First-principles data

When Ag₂I₄LiNa [#82] is calculated with r2SCAN+rVV10, the E above hull is 50 meV per atom, the cohesive energy per atom is 2.66 eV per atom, the D_calc is 4.37 g/cm^3 and the heat of formation with spin-orbit effects included is -0.779 eV per atom.
When Ge₄Li₂O₉ [#29] is calculated with r2SCAN, the E above hull is 17 meV per atom, the cohesive energy per atom is 4.88 eV per atom and the D_calc is 4.34 g/cm^3.
When Cs₄O₁₇Pu₃Si₄ [#12] is calculated with r2SCAN, the E above hull is 18 meV per atom, the cohesive energy per atom is 5.76 eV per atom, the D_calc is 5.58 g/cm^3 and the heat of formation with spin-orbit effects included is -2.958 eV per atom.
When BaPb2MnBr8 [P2/m] is calculated with r2SCAN+U+rVV10, the E above hull is 83 meV per atom, the D_calc is 4.94 g/cm^3 and the heat of formation with spin-orbit effects included is -1.349 eV per atom.